Computed values

compound, symmetry, case, functional, remark, result
Na₂O₆Si₂Zn, Fdd2, hole carriers, HSE06 with spin–orbit coupling, "The holes are so heavy that they may hop rather than move in bands, which the calculation assumes", 600 K Seebeck coefficient when doped to 1e+18 carriers per cubic centimeter 870 uV/K; 600 K Seebeck coefficient when doped to 1e+19 carriers per cubic centimeter 672 uV/K; 600 K Seebeck coefficient when doped to 1e+20 carriers per cubic centimeter 474 uV/K; 600 K Seebeck coefficient when doped to 1e+21 carriers per cubic centimeter 275 uV/K
AgAl5Te8, P-42m, electrons, r²SCAN with spin–orbit coupling, -, 600 K Seebeck coefficient when doped to 1e+18 carriers per cubic centimeter -627 uV/K; 600 K Seebeck coefficient when doped to 1e+19 carriers per cubic centimeter -430 uV/K; 600 K Seebeck coefficient when doped to 1e+20 carriers per cubic centimeter -242 uV/K; 600 K Seebeck coefficient when doped to 1e+21 carriers per cubic centimeter -94 uV/K
chalcopyrite BeGeP₂, -, hole carriers, HSE06 with spin–orbit coupling, -, 600 K Seebeck coefficient when doped to 1e+18 carriers per cubic centimeter 606 uV/K; 600 K Seebeck coefficient when doped to 1e+19 carriers per cubic centimeter 409 uV/K; 600 K Seebeck coefficient when doped to 1e+20 carriers per cubic centimeter 223 uV/K; 600 K Seebeck coefficient when doped to 1e+21 carriers per cubic centimeter 75 uV/K
PbTeO3, P41, electrons, r²SCAN with spin–orbit coupling, -, 600 K Seebeck coefficient when doped to 1e+18 carriers per cubic centimeter -680 uV/K; 600 K Seebeck coefficient when doped to 1e+19 carriers per cubic centimeter -482 uV/K; 600 K Seebeck coefficient when doped to 1e+20 carriers per cubic centimeter -287 uV/K; 600 K Seebeck coefficient when doped to 1e+21 carriers per cubic centimeter -111 uV/K
barium niobium oxide (Ba₂Nb₂O₇), Cmc2₁, hole carriers, r²SCAN with spin–orbit coupling, -, 600 K Seebeck coefficient when doped to 1e+18 carriers per cubic centimeter 767 uV/K; 600 K Seebeck coefficient when doped to 1e+19 carriers per cubic centimeter 569 uV/K; 600 K Seebeck coefficient when doped to 1e+20 carriers per cubic centimeter 369 uV/K; 600 K Seebeck coefficient when doped to 1e+21 carriers per cubic centimeter 164 uV/K
lithium tantalum niobium oxide (Li₈TaNb₇O₂₄), R3, hole carriers, HSE06 with spin–orbit coupling, -, 600 K Seebeck coefficient when doped to 1e+18 carriers per cubic centimeter 829 uV/K; 600 K Seebeck coefficient when doped to 1e+19 carriers per cubic centimeter 631 uV/K; 600 K Seebeck coefficient when doped to 1e+20 carriers per cubic centimeter 434 uV/K; 600 K Seebeck coefficient when doped to 1e+21 carriers per cubic centimeter 245 uV/K
monoclinic CdH₂O₂, -, hole carriers, HSE06 with spin–orbit coupling, -, 600 K Seebeck coefficient when doped to 1e+18 carriers per cubic centimeter 850 uV/K; 600 K Seebeck coefficient when doped to 1e+19 carriers per cubic centimeter 651 uV/K; 600 K Seebeck coefficient when doped to 1e+20 carriers per cubic centimeter 453 uV/K; 600 K Seebeck coefficient when doped to 1e+21 carriers per cubic centimeter 258 uV/K
Al3AsTe3, Cm, holes, r²SCAN with spin–orbit coupling, "The undoped crystal's own electrons and holes change the coefficient by 10 μV/K or more up to 10¹⁹ per cm³ at 900 K, and the second set's often at heavier doping and lower temperature too. Those values hang on the gap, and on giving electrons and holes the same relaxation time. r2SCAN usually makes a gap too narrow. HSE06 gives these bands a gap of 1.13 eV", 600 K Seebeck coefficient when doped to 1e+18 carriers per cubic centimeter 630 uV/K; 600 K Seebeck coefficient when doped to 1e+19 carriers per cubic centimeter 436 uV/K; 600 K Seebeck coefficient when doped to 1e+20 carriers per cubic centimeter 239 uV/K; 600 K Seebeck coefficient when doped to 1e+21 carriers per cubic centimeter 58 uV/K
cubic MoO₆Sr₂Zn, -, hole carriers, HSE06 with spin–orbit coupling, -, 600 K Seebeck coefficient when doped to 1e+18 carriers per cubic centimeter 810 uV/K; 600 K Seebeck coefficient when doped to 1e+19 carriers per cubic centimeter 611 uV/K; 600 K Seebeck coefficient when doped to 1e+20 carriers per cubic centimeter 413 uV/K; 600 K Seebeck coefficient when doped to 1e+21 carriers per cubic centimeter 218 uV/K
silver aluminum tin sulfide (AgAlSnS₄), Imma, n-type carriers, r²SCAN with spin–orbit coupling, "The undoped crystal's own electrons and holes change the coefficient by 10 μV/K or more up to 10¹⁸ per cm³ at 900 K, and the second set's often at heavier doping and lower temperature too. Those values hang on the gap, and on giving electrons and holes the same relaxation time. r2SCAN usually makes a gap too narrow. HSE06 gives these bands a gap of 1.41 eV", 600 K Seebeck coefficient when doped to 1e+18 carriers per cubic centimeter -406 uV/K; 600 K Seebeck coefficient when doped to 1e+19 carriers per cubic centimeter -217 uV/K; 600 K Seebeck coefficient when doped to 1e+20 carriers per cubic centimeter -86 uV/K
CsTh2(PO4)3, C2/c, holes, HSE06 with spin–orbit coupling, -, 600 K Seebeck coefficient when doped to 1e+18 carriers per cubic centimeter 739 uV/K; 600 K Seebeck coefficient when doped to 1e+19 carriers per cubic centimeter 541 uV/K; 600 K Seebeck coefficient when doped to 1e+20 carriers per cubic centimeter 343 uV/K; 600 K Seebeck coefficient when doped to 1e+21 carriers per cubic centimeter 151 uV/K
Ba2OSe, P4/nmm, electrons, HSE06 with spin–orbit coupling, -, 600 K Seebeck coefficient when doped to 1e+18 carriers per cubic centimeter -496 uV/K; 600 K Seebeck coefficient when doped to 1e+19 carriers per cubic centimeter -301 uV/K; 600 K Seebeck coefficient when doped to 1e+20 carriers per cubic centimeter -127 uV/K
KBiP2S6, P21, holes, HSE06 with spin–orbit coupling, -, 600 K Seebeck coefficient when doped to 1e+18 carriers per cubic centimeter 709 uV/K; 600 K Seebeck coefficient when doped to 1e+19 carriers per cubic centimeter 511 uV/K; 600 K Seebeck coefficient when doped to 1e+20 carriers per cubic centimeter 315 uV/K; 600 K Seebeck coefficient when doped to 1e+21 carriers per cubic centimeter 130 uV/K
rock-salt GeSe, Fm-3m, holes, HSE06 with spin–orbit coupling, -, 600 K Seebeck coefficient when doped to 1e+18 carriers per cubic centimeter 132 uV/K; 600 K Seebeck coefficient when doped to 1e+19 carriers per cubic centimeter 158 uV/K; 600 K Seebeck coefficient when doped to 1e+20 carriers per cubic centimeter 87 uV/K
orthorhombic BaSi₂, -, n-type carriers, HSE06 with spin–orbit coupling, -, 600 K Seebeck coefficient when doped to 1e+18 carriers per cubic centimeter -668 uV/K; 600 K Seebeck coefficient when doped to 1e+19 carriers per cubic centimeter -470 uV/K; 600 K Seebeck coefficient when doped to 1e+20 carriers per cubic centimeter -283 uV/K; 600 K Seebeck coefficient when doped to 1e+21 carriers per cubic centimeter -129 uV/K
Te2SeO7, Pmn21, electrons, HSE06 with spin–orbit coupling, -, 600 K Seebeck coefficient when doped to 1e+18 carriers per cubic centimeter -734 uV/K; 600 K Seebeck coefficient when doped to 1e+19 carriers per cubic centimeter -536 uV/K; 600 K Seebeck coefficient when doped to 1e+20 carriers per cubic centimeter -339 uV/K; 600 K Seebeck coefficient when doped to 1e+21 carriers per cubic centimeter -150 uV/K
F₄LiO₂Re, P-42₁m, n-type carriers, r²SCAN with spin–orbit coupling, "The electrons are so heavy that they may hop rather than move in bands, which the calculation assumes", 600 K Seebeck coefficient when doped to 1e+18 carriers per cubic centimeter -863 uV/K; 600 K Seebeck coefficient when doped to 1e+19 carriers per cubic centimeter -664 uV/K; 600 K Seebeck coefficient when doped to 1e+20 carriers per cubic centimeter -466 uV/K; 600 K Seebeck coefficient when doped to 1e+21 carriers per cubic centimeter -265 uV/K
anorthite (Al₂CaO₈Si₂), P-1, n-type carriers, HSE06 with spin–orbit coupling, -, 600 K Seebeck coefficient when doped to 1e+18 carriers per cubic centimeter -486 uV/K; 600 K Seebeck coefficient when doped to 1e+19 carriers per cubic centimeter -290 uV/K; 600 K Seebeck coefficient when doped to 1e+20 carriers per cubic centimeter -118 uV/K
As₂BiO₈Y, I-4m2, hole carriers, HSE06 with spin–orbit coupling, -, 600 K Seebeck coefficient when doped to 1e+18 carriers per cubic centimeter 654 uV/K; 600 K Seebeck coefficient when doped to 1e+19 carriers per cubic centimeter 456 uV/K; 600 K Seebeck coefficient when doped to 1e+20 carriers per cubic centimeter 260 uV/K; 600 K Seebeck coefficient when doped to 1e+21 carriers per cubic centimeter 83 uV/K
K2AgBi, Cmcm, holes, HSE06 with spin–orbit coupling, -, 600 K Seebeck coefficient when doped to 1e+18 carriers per cubic centimeter 708 uV/K; 600 K Seebeck coefficient when doped to 1e+19 carriers per cubic centimeter 510 uV/K; 600 K Seebeck coefficient when doped to 1e+20 carriers per cubic centimeter 313 uV/K; 600 K Seebeck coefficient when doped to 1e+21 carriers per cubic centimeter 130 uV/K
H₆InNO₆P₂, P6₃mc, n-type carriers, r²SCAN with spin–orbit coupling, -, 600 K Seebeck coefficient when doped to 1e+18 carriers per cubic centimeter -566 uV/K; 600 K Seebeck coefficient when doped to 1e+19 carriers per cubic centimeter -370 uV/K; 600 K Seebeck coefficient when doped to 1e+20 carriers per cubic centimeter -187 uV/K; 600 K Seebeck coefficient when doped to 1e+21 carriers per cubic centimeter -51 uV/K
copper scandium sulfide (CuSc₅S₈), F-43m, hole carriers, r²SCAN with spin–orbit coupling, "The undoped crystal's own electrons and holes change the coefficient by 10 μV/K or more up to 10¹⁸ per cm³ at 900 K, and the second set's often at heavier doping and lower temperature too. Those values hang on the gap, and on giving electrons and holes the same relaxation time. r2SCAN usually makes a gap too narrow. HSE06 gives these bands a gap of 2.09 eV", 600 K Seebeck coefficient when doped to 1e+18 carriers per cubic centimeter 782 uV/K; 600 K Seebeck coefficient when doped to 1e+19 carriers per cubic centimeter 584 uV/K; 600 K Seebeck coefficient when doped to 1e+20 carriers per cubic centimeter 386 uV/K; 600 K Seebeck coefficient when doped to 1e+21 carriers per cubic centimeter 190 uV/K
B₆Ba₆O₁₈SrZr, R-3, n-type carriers, HSE06 with spin–orbit coupling, "The electrons are so heavy that they may hop rather than move in bands, which the calculation assumes", 600 K Seebeck coefficient when doped to 1e+18 carriers per cubic centimeter -800 uV/K; 600 K Seebeck coefficient when doped to 1e+19 carriers per cubic centimeter -602 uV/K; 600 K Seebeck coefficient when doped to 1e+20 carriers per cubic centimeter -403 uV/K; 600 K Seebeck coefficient when doped to 1e+21 carriers per cubic centimeter -203 uV/K
As₄BeGe₂Zn, I-4, n-type carriers, HSE06 with spin–orbit coupling, -, 600 K Seebeck coefficient when doped to 1e+18 carriers per cubic centimeter -508 uV/K; 600 K Seebeck coefficient when doped to 1e+19 carriers per cubic centimeter -318 uV/K; 600 K Seebeck coefficient when doped to 1e+20 carriers per cubic centimeter -174 uV/K; 600 K Seebeck coefficient when doped to 1e+21 carriers per cubic centimeter -94 uV/K